{"formula": "intermetallic CrCuAl", "sg": "P4/nmm", "xc": "PBEsol", "volume [Å³/atom]": 12.2}
{"formula": "C12H30N2O14", "sg": "P-1", "xc": "r²SCAN+rVV10", "volume [Å³/atom]": 8.1}